Simulation summary

* Cd$_4$ZnS$_5$ (No. 160): PBEsol unit cell volume (hexagonal axes) 709.6 Å³, number of formula units Z 3
* Bi5Rh2O12 (C2/m): r2SCAN cell volume (38 atoms) 536.6 Å³